Calculated properties

Q: What does PBEsol give for MnP-type palladium monogermanide in Pnma, no. 62?
A: The volume of the conventional unit cell (Z = 4) is 126.5 Å³.

Q: What does r2SCAN give for calcium hydride in P42/mnm, no. 136?
A: The conventional cell volume is 94.34 Å³ and the number of formula units Z is 2.

Q: What does PBEsol give for Na2MgSn in P63/mmc, no. 194?
A: The volume of the unit cell is 217.4 Å³, the number of atoms in the cell is 8 and the volume per atom is 27.17 Å³.

Task: estimate the HSE06 result for rock-salt cesium fluoride in Fm-3m, no. 225.
Answer: unit cell volume (8 atoms) 224.0 Å³

Task: estimate the rev-vdW-DF2 result for O in Pnnm.
Answer: volume of the conventional unit cell 296.7 Å³ and number of atoms in the cell 24

Task: estimate the r2SCAN+rVV10 result for Ba2Sr4PbBiON in Pmmm, no. 47.
Answer: unit cell volume (Z = 1) 295.8 Å³ and volume per atom 29.58 Å³

Task: estimate the r2SCAN result for KLiZnS2 in I-4m2, no. 119.
Answer: unit cell volume (Z = 2) 205.7 Å³

Q: What does PBEsol give for Zn2Ge2As3P in C2, no. 5?
A: The unit cell volume (16 atoms) is 347.8 Å³.

Q: What does r2SCAN+D3(BJ) give for C10H6Ga2F4N4 in C2/m, no. 12?
A: The unit cell volume is 609.3 Å³ and the number of atoms in the cell is 52.

Q: What does r2SCAN give for SrScRh6B4 in Pmmm, no. 47?
A: The cell volume V is 156.1 Å³ and the number of atoms in the cell is 12.

Task: estimate the r2SCAN result for MnRhTe in F-43m, no. 216.
Answer: unit cell volume 231.2 Å³ and number of formula units Z 4

Q: What does r2SCAN give for HfZr2P in P42/n?
A: The volume of the conventional unit cell is 622.1 Å³ and the number of atoms in the cell is 32.

Q: What does MACE-MPA-0 (machine-learned potential) give for bcc mercury?
A: The unit-cell volume is 59.45 Å³ and the number of atoms in the cell is 2.

Task: estimate the r2SCAN result for CaY4Pt3 in I4/mcm.
Answer: conventional cell volume (32 atoms) 777.6 Å³ and volume per atom 24.30 Å³

Q: What does r2SCAN give for LaPt4In in F-43m, no. 216?
A: The cell volume is 456.2 Å³, the number of atoms in the cell is 24 and the volume per atom is 19.01 Å³.

Task: estimate the MACE-MPA-0 (machine-learned potential) result for Mg4Zn2S3Se3 in P3m1.
Answer: unit cell volume 289.1 Å³ and number of formula units Z 1